First-principles data

| formula | symmetry | system | theory | remark | result |
|---|---|---|---|---|---|
| Hf2SnC MAX phase | P63/mmc | - | r²SCAN | - | nearest neighbours (Hf–C) 2.28 Å; nearest neighbours (Hf–Sn) 3.06 Å |
| MgBe3S2Te2 | Amm2 | - | GGA-PBEsol | - | hole mass (harmonic mean over directions) 0.419 m_e; shear modulus (Hill average) 31.36 GPa; Young's modulus (Hill average) 80.06 GPa; Poisson's ratio (Hill average) 0.276; longitudinal speed of sound in a polycrystal 5.128 km/s |
| Cs3Bi | Fm-3m | holes | r2SCAN+SOC | The undoped crystal's own electrons and holes change the coefficient by 10 μV/K or more up to 10¹⁸ per cm³ at 600 K and up to 10¹⁹ at 900 K, and the second set's often at heavier doping and lower temperature too. Those values, of which some even have their sign reversed, hang on the gap, and on giving electrons and holes the same relaxation time. r2SCAN usually makes a gap too narrow. HSE06 gives these bands a gap of 0.54 eV | highest power factor over relaxation time (300 K) 10 ×10¹⁰ W/(m K² s); highest power factor over relaxation time (600 K) 24 ×10¹⁰ W/(m K² s); highest power factor over relaxation time (900 K) 31 ×10¹⁰ W/(m K² s) |
| La2Sc3Ge4 | P21/c | - | r²SCAN | - | nearest neighbours (Sc–Ge) 2.76 Å; nearest neighbours (La–Ge) 3.00 Å |
| chalcopyrite CuAlS2 | - | - | HSE | - | complexity factor of the holes in HSE06 0.9; hole mass in HSE06, in the lightest direction 0.98 mₑ; hole mass in HSE06, in the heaviest direction 1.50 mₑ; least vertical distance from the holes' band to the next, near its edge, in HSE06 0.09 eV; assured complexity factor of the holes in HSE06 0.9; assured density-of-states mass of the holes in HSE06 1.17 mₑ |
| cubic HfN(100) covered by SiO2(001) (I-42d) (distorted by relaxation) | - | - | r2SCAN+rVV10 | an idealized interface; this method failed its lab check | inverse interface capacitance with relaxed ions 1.8 m²/F; added equivalent oxide thickness with relaxed ions 0.6 Å |
| rock-salt PuTe | - | - | r2SCAN+rVV10 | - | magnetic moment 0.00 μB/atom |
| AlSnSbO6 | P-31c, #163 | Sb-site W | r2SCAN with HSE06 band edges | further charges may be stable | zero phonon line (hole capture at charge 0) 3.05 eV; relaxation energy (hole capture at charge 0) 0.74 eV; mean phonon energy (hole capture at charge 0) 87 meV; lower bound on the Huang Rhys factor (hole capture at charge 0) 8.5; classical barrier to nonradiative capture (hole capture at charge 0) 1.80 eV; emission peak if radiative (hole capture at charge 0) 2.31 eV |
| Ba3Sr3Ca | P6_3/m, #176 | - | PET-OMat-S (machine-learned potential) | - | volume 56.6 Å³/atom |
| Rb2AgLaCl6 | Fm-3m, #225 | under biaxial strain of +1.5% in the (110) plane, other dimensions fixed | GGA-PBEsol | - | calculated smallest direct gap 3.614 eV |
| monoclinic ZrO2 | P21/c | F on O's site next to Mg on Zr's site | HSE | - | binding energy (positive if they attract) (F_O(+1) + Mg_Zr(-2) → F_O–Mg_Zr(-1)) 0.90 eV |
| In4N2AsSb | Pmm2, #25 | neutral Sb-on-As antisite defect, 32-atom supercell | OFR2 | - | density of states within about 0.4 eV of the Fermi level 0.268 states/eV per atom |
| CsTl2BiF6 | P2_1/c, #14 | - | r²SCAN | - | energy above hull 43 meV/atom; cohesive energy 3.61 eV/atom; density 6.37 g/cm³; formation energy with spin-orbit coupling -2.274 eV/atom |
| AuZnGa2 | P2_1/m, #11 | - | r²SCAN | - | formation energy -0.10 eV/atom |
| Cs2FeCr(CN)6 | Fm-3m, #225 | - | r²SCAN | - | energy above hull 43 meV/atom; cohesive energy 5.51 eV/atom; density 3.38 g/cm³ |
| Sc9GaAl2 | P4/mmm, #123 | - | r²SCAN | - | states at the Fermi level per eV per atom of its element (Sc 3d) 0.78; states at the Fermi level per eV per atom of its element (Ga 4s) 0.003; states at the Fermi level per eV per atom of its element (Ga 4p) 0.15; states at the Fermi level per eV per atom of its element (Al 3p) 0.16 |
| ThNF | R-3m, #166 | free holes | r2SCAN+SOC | - | highest power factor over relaxation time (300 K) 18 ×10¹⁰ W/(m K² s); highest power factor over relaxation time (600 K) 35 ×10¹⁰ W/(m K² s); highest power factor over relaxation time (900 K) 51 ×10¹⁰ W/(m K² s) |
| CePd2Ge2 | I4/mmm, #139 | - | r²SCAN | - | interband ε2 (0.5 eV) 59; interband ε2 (0.75 eV) 52; interband ε2 (1 eV) 26; interband ε2 (1.25 eV) 18; interband ε2 (1.5 eV) 18; interband ε2 (2 eV) 11 |
| Cs4MgCl6 | R-3c | - | r2SCAN+rVV10 | - | nearest neighbours (Mg–Cl) 2.56 Å; nearest neighbours (Cs–Cl) 3.35 Å |
| KCuZrS3 | Cmcm | - | r²SCAN | - | formation energy -1.49 eV/atom |
| SrBiS2F | P4/nmm, #129 | Sr-site Li | HSE | further charges may be stable; By its imaginary polar vibration the perfect crystal would distort at 0 K, and these numbers are for the undistorted form | transition level above valence band (0/-1) 0.00 eV; transition level below conduction band (0/-1) 1.22 eV |
| SnGe2O6 | P-31m, #162 | - | TPSS | doubtful | hole mass (harmonic mean over directions) 2.034 m_e |
| Sr2Au2Ge3 | Cmcm | - | r²SCAN | - | electrons per atom (filled shells, Au 5d) 9.7; band centre from the Fermi level (filled shells, Au 5d) -4.65 eV; electrons per atom (filled shells, Ge 4s) 1.6; band centre from the Fermi level (filled shells, Ge 4s) -8.53 eV; electrons per atom (filled shells, Ge 4p) 3.3; band centre from the Fermi level (filled shells, Ge 4p) -2.78 eV |
| GdAg2Si2 | I4/mmm | - | r²SCAN | - | mean Bader basin volume (Gd) 18.0 Å³; mean Bader basin volume (Ag) 18.8 Å³; mean Bader basin volume (Si) 18.6 Å³ |